formula & space group & measured & method & remark & ΔH$_{f}$ [eV/atom] \\
\hline
ZrAl$_{2}$NiN$_{4}$ & #7 & - & r2SCAN meta-GGA & - & -1.25 \\
Hf8Co4SnSb3 & Cm & - & r²SCAN+rVV10 & - & -0.46 \\
ordered Mg$_{0.5}$Cd$_{0.5}$Y$_{3}$Al$_{2}$ & #123 & - & HSE06 hybrid DFT & - & -0.43 \\
Ba2TiTaO6 & Immm & - & r²SCAN+U & - & -3.39 \\
CsRbK2ZnSb2 & R3m & - & PET-OMat-S (machine-learned potential) & - & -0.43 \\
CdCl$_{2}$ & #166 & formation enthalpy = -391.5 kJ/mol (C19, 298.15 K) & BEEF-vdW & - & -1.24 \\
Cu$_{4}$PtPd$_{3}$ & #229 & - & HSE06 hybrid DFT & doubtful: it includes the strain energy of another functional's geometry & -0.20 \\
GaAl4P4As & R3m & - & PET-OMAD-S (machine-learned potential) & - & -0.50 \\